Computed values

r2SCAN+U predicts that WMo₂O₆ (#136) has a volume of the unit cell (Z = 2) of 213.7 Å³.